Calculated properties

At the r2SCAN+rVV10 level, Ba2CuAgN (P2_1/m) shows a CIE 1976 lightness of 70, a CIELAB red-green coordinate a* of -1, a b* coordinate in CIELAB colour space of 5 and a CIELAB chroma C* of 5. According to r2SCAN meta-GGA, TaNiRuZn (I-4m2) has a CIE 1976 lightness of 80, a CIELAB red-green coordinate a* of -2, a b* coordinate in CIELAB colour space of 1 and a CIELAB chroma C* of 3. According to r2SCAN meta-GGA, Hf2ZrGe (Cmcm) has a CIE 1976 lightness of 77, a CIELAB red-green coordinate a* of 4, a b* coordinate in CIELAB colour space of 5 and a CIELAB chroma C* of 6. At the r2SCAN meta-GGA level, Sc5Mg2Rh2Cu (P4/mbm) shows a CIE 1976 lightness of 77, a CIELAB red-green coordinate a* of 4, a b* coordinate in CIELAB colour space of 4 and a CIELAB chroma C* of 6. At the r2SCAN meta-GGA level, Ca2Au4GaAl3 (P-4m2) shows a CIE 1976 lightness of 87, a CIELAB red-green coordinate a* of -4, a b* coordinate in CIELAB colour space of 2 and a CIELAB chroma C* of 4. At the r2SCAN meta-GGA level, Nb6AlTe (Pm-3) shows a CIE 1976 lightness of 79, a CIELAB red-green coordinate a* of 2, a b* coordinate in CIELAB colour space of -1 and a CIELAB chroma C* of 2. According to r2SCAN meta-GGA, La8Zn2Sn (C2/m) has a CIE 1976 lightness of 84, a CIELAB red-green coordinate a* of 0.00, a b* coordinate in CIELAB colour space of 2 and a CIELAB chroma C* of 2. At the r2SCAN meta-GGA level, SrAg6Sn6 (Immm) shows a CIE 1976 lightness of 86, a CIELAB red-green coordinate a* of 0.00, a b* coordinate in CIELAB colour space of 1 and a CIELAB chroma C* of 1. At the r2SCAN+rVV10 level, AgGeTeS (Cm) shows a CIE 1976 lightness of 63, a CIELAB red-green coordinate a* of 2, a b* coordinate in CIELAB colour space of -2 and a CIELAB chroma C* of 3. At the r2SCAN meta-GGA level, PdAg7 (Fm-3m) shows a CIE 1976 lightness of 89, a CIELAB red-green coordinate a* of 0.00, a b* coordinate in CIELAB colour space of 7 and a CIELAB chroma C* of 7. According to r2SCAN meta-GGA, MoPdPt (Pnma) has a CIE 1976 lightness of 82, a CIELAB red-green coordinate a* of 1, a b* coordinate in CIELAB colour space of -3 and a CIELAB chroma C* of 3. According to r2SCAN meta-GGA, Hf5ZrN6 (C2/m) has a CIE 1976 lightness of 97, a CIELAB red-green coordinate a* of -1, a b* coordinate in CIELAB colour space of 6 and a CIELAB chroma C* of 6.